Computed values

RhFeBaAs2 in I-4m2, No. 119, (100) surface plane, 4.0 Å film by HSE06 => magnetic moment 0.7 Bohr magnetons per atom